DFT results

TlNiGaF6 (space group P312)
functional: r²SCAN
theoretical widest DOS gap near the Fermi level EF: 3.390 eV
theoretical energy gap between occupied and unoccupied states: 3.390 eV

RuCs3Cl6 (space group C2/m, monoclinic)
functional: r2SCAN+rVV10
electron effective mass along b: 11 m_0
electron m* at 2° relative to [10−1]: 18 m_0
electron effective mass at 24° from c*: 38 m_0

Sr3PaV2O9 (space group P1)
functional: r2SCAN+U
electron effective mass: 12.00 m_0

CaSrTeSe (space group R3m, rhombohedral), hole transport
functional: HSE06 + SOC
600 K Seebeck coefficient when doped to 1e+18 carriers per cubic centimeter: 503 μV/K
600 K Seebeck coefficient when doped to 1e+19 carriers per cubic centimeter: 310 μV/K
600 K Seebeck coefficient when doped to 1e+20 carriers per cubic centimeter: 150 μV/K
600 K Seebeck coefficient when doped to 1e+21 carriers per cubic centimeter: 59 μV/K

Al6CuNiMo2 (space group Amm2, orthorhombic)
functional: GGA-PBEsol
theoretical band gap: 0.0 eV

amorphous Si–N (42.9 at.% Si and 57.1 at.% N), point defect I_N, average over sites
functional: HSE06
remark: this method failed its lab check in oxides; a learned potential made the glass
(2+/0) defect level above the top of the valence band: 1.48 eV
(2+/0) defect level below the bottom of the conduction band: 2.73 eV

C16H14N2O4S (space group P-1, triclinic)
functional: r2SCAN+rVV10
electric field gradient (EFG) Vzz at sulfur nuclei: 5.34 ×10²¹ V/m²
asymmetry parameter η of the S EFG tensor: 0.28
S quadrupolar coupling constant CQ (absolute value): 8.95 MHz
highest ν_NQR(S): 4.54 MHz

CuTi3N (space group P6_3/mmc, hexagonal)
functional: GGA-PBEsol
frequency of the lowest Γ-point optical mode (negative values denote imaginary frequencies): 23.50 cm-1

Na2TeO4 (disodium tellurate) (space group Pbcn, orthorhombic), conduction-band electrons
functional: HSE06 + SOC
maximum S²σ/τ at 300 K: 3.0 ×10¹⁰ W/(m K² s)
maximum S²σ/τ at 600 K: 8.6 ×10¹⁰ W/(m K² s)
maximum S²σ/τ at 900 K: 14 ×10¹⁰ W/(m K² s)

monolayer phosphorene/ruthenium dioxide (110)
functional: r2SCAN+rVV10
remark: the sheet didn't stay whole
unrelaxed work of separation W_sep: 1.87 J/m2
vertical distance between the monolayer and the surface: 1.57 angstrom
WF of the contact: 5.46 eV
sheet-induced vacuum level shift: -1.09 eV

Al2Ba3F12 (space group Pnnm, orthorhombic)
functional: r²SCAN
low-frequency dielectric constant: 10

Cs2SeOF4 (space group Cmcm)
functional: r²SCAN
me* (DOS): 3.6 m_0
electron effective density of states (Nc) at 300 K: 1.7e+20 per cm³
spacing of the two lowest CBs: 0.00 eV
hole mass: 21 m_0
density of states effective mass of holes: 20 m_0
hole effective density of states (Nv) at 300 K: 2.3e+21 per cm³

Ta4InTe6Se2 (space group Imm2, orthorhombic)
functional: r2SCAN+rVV10
NN Ta–Se separation: 2.51 angstrom
NN In–Te separation: 2.71 angstrom
NN Ta–Te separation: 2.73 angstrom

MnBr2 (manganese dibromide) (space group P-3m1, trigonal)
functional: r2SCAN+U+rVV10
magnetic moment per atom: 0.0 Bohr magnetons per atom

ScSrSi4 (space group Pbam, orthorhombic)
functional: r²SCAN
L* value: 77
CIELAB red-green coordinate a*: 3
CIELAB yellow-blue coordinate b*: 3
CIE 1976 a,b chroma: 4

Hg2CdS2Se (space group Cmc2_1, orthorhombic)
functional: r²SCAN
a-axis length: 12.71 angstrom
lattice parameter b: 7.343 angstrom
c: 6.925 angstrom
density: 6.746 g/cc
mean nearest-neighbor separation: 2.570 angstrom
average distance from S to its 4 nearest neighbors: 2.563 angstrom

CaOBr2 (space group Cm, monoclinic)
functional: r²SCAN
hull distance: 37 meV atom⁻¹
energy of cohesion: 3.60 eV per atom
density: 3.71 g/cc

CuHf5Sb3 (space group P6_3/mcm, hexagonal)
functional: r²SCAN
max. phonon frequency: 214 cm-1
mean vibrational frequency: 130 cm-1
Debye temperature from the mean lattice vibrational frequency: 249 K
widest phononic band gap: 0 cm-1
vibrational energy at 0 K: 24.1 meV atom⁻¹
gravimetric heat capacity at constant volume (298 K): 0.164 J/g·K

Heusler VFe2Ge
functional: r²SCAN
average volume per atom: 12 Å3/atom

L10-ordered AuFe
functional: r²SCAN
bulk resistivity times mean free path along the axis where the product is largest: 10.4 ×10⁻¹⁶ Ω m²
spin polarization of the current: 55 %

Bi2Pd4Zr3Sb2 (space group I-42m, tetragonal), conduction-band electrons
functional: HSE06 + SOC
300 K Seebeck coefficient when doped to 1e+18 carriers per cubic centimeter: -356 μV/K
300 K Seebeck coefficient when doped to 1e+19 carriers per cubic centimeter: -170 μV/K
300 K Seebeck coefficient when doped to 1e+20 carriers per cubic centimeter: -69 μV/K
300 K Seebeck coefficient when doped to 1e+21 carriers per cubic centimeter: -53 μV/K

AlInAg2Te4 (space group I-4, tetragonal), point defect Mg_In, at the allowed chemical potentials that minimize its formation energy
functional: r2SCAN+rVV10 with HSE06 band edges
defect formation enthalpy with the Fermi energy at midgap: 0.11 eV

amorphous SiO2/largely crystalline HfO2 with a layer of Dy-Pr oxide containing 50% Dy and 50% Pr
functional: r2SCAN with HSE06's opening
remark: a learned potential made the glass; 4f levels left out
theoretical bandgap (slab calculation): 4.974 eV

Al4NiIr2Ru (110) (space group P4mm, tetragonal), 8.4 Å thick layer
functional: SOGGA
vacuum work function: 4.9 eV